DFT results

1. Mn2Pd6B (Fm-3m): r²SCAN net magnetic moment 9.38 μB/formula unit
2. lithium manganese(III) oxide (Fddd): PBE+U magnetic moment 0.00 μB per formula unit
3. RaNiAtO6 (C2): r2SCAN+U total magnetic moment per formula unit 1.00 μB
4. HfTaOs2 (Fm-3m): GGA-PBE magnetic moment 0.00 μB/formula unit